Computed values

r²SCAN run on hexagonal CHfSbTi (space group P6_3mc, no. 186) finished: energy above the convex hull = 39 meV atom⁻¹, cohesive energy (E_coh) = 6.09 eV/atom, DOS at E_F = 0.55 per eV per atom, band-structure Sommerfeld coefficient γ_band = 5.16 mJ/(mol K²), density ρ = 9.26 g/cm^3, SOC-corrected formation energy = -0.787 eV/atom
r²SCAN run on KFeIrP2 (space group I-4m2) finished: cohesive energy (E_coh) = 4.50 eV/atom, DOS at E_F = 0.05 per eV per atom, band-structure Sommerfeld coefficient γ_band = 0.55 mJ/(mol K²), density ρ = 5.88 g/cm^3, SOC-corrected formation energy = -0.608 eV/atom
PBEsol+DMFT run on ZrTaNb2N4 (space group P4mm) (remark: doubtful: differences from other cells or methods may come from unequal k-meshes, smearings or other settings) finished: Sommerfeld coefficient γ = 8.136 mJ/(mol K²)
r²SCAN run on orthorhombic intermetallic FeNi5Ir6 (space group Immm, no. 71) finished: energy above the convex hull = 63 meV atom⁻¹, cohesive energy (E_coh) = 5.88 eV/atom, DOS at E_F = 0.84 per eV per atom, band-structure Sommerfeld coefficient γ_band = 23.9 mJ/(mol K²), density ρ = 16.53 g/cm^3, SOC-corrected formation energy = -0.006 eV/atom
PBEsol+DMFT run on NiAl6 (space group R-3), (10-10) surface, 10.5 Å film finished: Sommerfeld coefficient γ = 6.930 mJ/(mol K²)
r²SCAN run on hexagonal Zr5CoSb3 (zirconium cobalt antimonide) (space group P6_3/mcm, no. 193) finished: energy above the convex hull = 17 meV atom⁻¹, cohesive energy (E_coh) = 5.27 eV/atom, DOS at E_F = 0.53 per eV per atom, band-structure Sommerfeld coefficient γ_band = 11.34 mJ/(mol K²), density ρ = 7.85 g/cm^3, SOC-corrected formation energy = -0.734 eV/atom
r²SCAN+rVV10 run on tetragonal CdIn4Br6 (cadmium indium bromide) (space group P4/mnc, no. 128) finished: C_V,m at 50 K = 191 J/(mol K), C_V,m at 100 K = 246 J/(mol K), C_V,m at 200 K = 267 J/(mol K), C_V,m at 298 K = 271 J/(mol K), C_V,m at 600 K = 274 J/(mol K), C_V,m at 1000 K = 274 J/(mol K)
r²SCAN+U run on rhombohedral AsFeMg2O6 (space group R3, no. 146) finished: lattice vibrational entropy at 50 K = 3 J/(mol K), lattice vibrational entropy at 100 K = 21 J/(mol K), lattice vibrational entropy at 200 K = 83 J/(mol K), lattice vibrational entropy at 298 K = 145 J/(mol K), lattice vibrational entropy at 600 K = 290 J/(mol K), lattice vibrational entropy at 1000 K = 411 J/(mol K)
PBEsol+DMFT run on monoclinic Nb7S12 (niobium sulfide) (space group C2/m, no. 12) finished: Sommerfeld coefficient γ = 54.89 mJ/(mol K²)
r²SCAN run on orthorhombic intermetallic Y6AgAl2 (space group Immm, no. 71) finished: energy above the convex hull = 41 meV atom⁻¹, cohesive energy (E_coh) = 4.12 eV/atom, DOS at E_F = 0.60 per eV per atom, band-structure Sommerfeld coefficient γ_band = 12.69 mJ/(mol K²), density ρ = 4.60 g/cm^3
r²SCAN run on Lu3Ir2Hg (space group P4/mmm) finished: energy above the convex hull = 0.0 meV atom⁻¹, cohesive energy (E_coh) = 5.49 eV/atom, DOS at E_F = 0.42 per eV per atom, band-structure Sommerfeld coefficient γ_band = 6.00 mJ/(mol K²), density ρ = 15.17 g/cm^3, SOC-corrected formation energy = -0.884 eV/atom
r²SCAN+rVV10 run on monoclinic Sc2SnTe4 (scandium tin telluride) (space group C2/m, no. 12) finished: lattice vibrational entropy at 50 K = 53.2 J/(mol K), lattice vibrational entropy at 100 K = 130.9 J/(mol K), lattice vibrational entropy at 200 K = 236.6 J/(mol K), lattice vibrational entropy at 298 K = 303.1 J/(mol K), lattice vibrational entropy at 600 K = 422.8 J/(mol K), lattice vibrational entropy at 1000 K = 511.7 J/(mol K)
PBEsol+DMFT run on rhombohedral As2CV2 (space group R-3m, no. 166), -0.75% biaxial strain in the (0001) plane finished: Sommerfeld coefficient γ = 9.790 mJ/(mol K²)
r²SCAN run on rhombohedral Ba2BiO6Sb finished: C_V,m at 50 K = 64 J/(mol K), C_V,m at 100 K = 122 J/(mol K), C_V,m at 200 K = 184 J/(mol K), C_V,m at 298 K = 212 J/(mol K), C_V,m at 600 K = 238 J/(mol K), C_V,m at 1000 K = 245 J/(mol K)
ab initio molecular dynamics (r²SCAN, at a learned potential's melting point) run on tetragonal Tb2CdGe2 (terbium cadmium germanide) (space group P4/mbm, no. 127) finished: latent heat of melting from ab initio MD = 146.5 kJ/mol, solid-to-liquid volumetric change at the melting point = 9.3 %, volume of the solid at the calculated melting point from ab initio molecular dynamics = 24.14 Å³/atom, melt density from ab initio molecular dynamics at the calculated melting temperature = 7.24 g/cm^3, atom-averaged self-diffusivity of the melt at the predicted melting point from first-principles molecular dynamics = 1.2 10⁻⁵ cm²/s, AIMD density of states at the Fermi level of the liquid at the calculated melting point = 0.54 per eV and atom
r²SCAN+rVV10 run on cubic Bi5Se8 (bismuth selenide) (space group F-43m, no. 216) finished: energy above the convex hull = 115 meV atom⁻¹, cohesive energy (E_coh) = 2.95 eV/atom, DOS at E_F = 0.60 per eV per atom, band-structure Sommerfeld coefficient γ_band = 18.3 mJ/(mol K²), density ρ = 6.49 g/cm^3, SOC-corrected formation energy = -0.205 eV/atom